Compound  System  Method  Metastable (+2/+1) defect level above the top of the valence band [eV]  Metastable (+1/0) defect level above the top of the valence band [eV]
wurtzite GaN  (Va(N)–Cd(Ga)) defect complex  r²SCAN  0.04  0.04